Simulation summary

Calculations on Sn4SiCGe4 (space group P1) with optPBE-vdW yield a conventional cell volume of 250.7 Å³ and a number of formula units Z of 1.
Calculations on CdHgS2 (space group Pmn21) with Stillinger-Weber (force field) yield a conventional cell volume of 199.9 Å³, a number of formula units Z of 2 and a volume per atom of 24.98 Å³.
With r2SCAN, we obtain for NbS (space group P-6m2) a volume of the conventional unit cell of 31.25 Å³, a number of formula units Z of 1 and a volume per atom of 15.63 Å³.
With r²SCAN+rVV10, we obtain for PmP2O6Br (space group P-1) a unit-cell volume (20 atoms) of 323.2 Å³.
Calculations on Sc2BC2F (space group Pnma) with r2SCAN yield a unit cell volume (Z = 4) of 292.3 Å³.
With r2SCAN, we obtain for HfHg (space group I41/amd) a unit-cell volume of 169.0 Å³ and a number of formula units Z of 4.
Calculations on UN (space group Fm-3m) with PBEsol yield a cell volume V of 111.4 Å³ and a number of atoms in the cell of 8.
With vdW-DF2, we obtain for hcp Hf (space group P63/mmc) a conventional cell volume of 46.45 Å³ and a number of atoms in the cell of 2.
Calculations on Hf4Zn (space group I4/mmm) with r2SCAN yield a volume of the unit cell (Z = 2) of 207.6 Å³.
Calculations on KNaS3 (space group Cmc21) with r²SCAN+rVV10 yield a volume of the conventional unit cell (Z = 4) of 494.4 Å³ and a volume per atom of 24.72 Å³.
With r2SCAN, we obtain for DyAgSe2 (space group P212121) a unit cell volume (16 atoms) of 396.5 Å³ and a volume per atom of 24.78 Å³.
Calculations on VAgAl2 (space group P4/mmm) with HSE06 yield a unit cell volume (4 atoms) of 60.77 Å³.